According to r2SCAN+rVV10 with HSE06 band edges, the Se self-interstitial (Se_i) in ScSbSe3 (P2_1/m, monoclinic) (in the growth that favours it most) (remark: further charges may be stable) has a formation energy with the Fermi level at midgap of 1.11 eV.
According to r2SCAN+U+rVV10 shifted to the HSE06 gap, Rb3Ti2Br9 (Cmc2_1, orthorhombic) has a theoretical absorption edge offset above Eg of 0.19 eV, a direct absorption onset at α = 10 μm⁻¹ of 3.79 eV, a direct optical absorption coefficient α at λ = 589 nm of 0.00 per μm and a theoretical maximum power conversion efficiency of a 0.5 μm thick solar cell from direct absorption of 9.2 %.